1. CoHf4 (I4/m, tetragonal), at p = 6 GPa: PBEsol (remark: without LO-TO splitting) highest phonon wavenumber at q = 0 (without LO–TO splitting) 174 cm⁻¹
2. Zn2Mg4S3Se3 (P3m1, trigonal), cell parameters taken from Cd4Zn2S3Se3: MACE-MPA-0 (machine-learned potential) lowest optical phonon frequency at Γ (imaginary shown as negative) 32.40 cm⁻¹
3. Nb2WS2Te4 (P3m1, trigonal): rev-vdW-DF2 theoretical band gap E_g 0.00 eV
4. Mn2LiIO6 (R3, rhombohedral): HSE06 lowest optical phonon frequency at Γ (imaginary shown as negative) 96.21 cm⁻¹